| Formula | Symmetry | Method | Result |
|---|---|---|---|
| GdCuOSe | P4/nmm | DFT (r2SCAN) | unit cell volume 133.6 Å³; number of atoms in the cell 8 |
| HgB2C8N8 | P-3m1 | r2SCAN+D3(BJ)+SOC | unit cell volume 311.6 Å³; number of atoms in the cell 19; volume per atom 16.40 Å³ |
| palladium tin phosphide Pd5SnP | P4/mmm | DFT (r2SCAN) | unit cell volume (Z = 1) 109.2 Å³ |
| BaZnOTe | Cmcm | DFT (r2SCAN) | unit cell volume (Z = 4) 378.6 Å³ |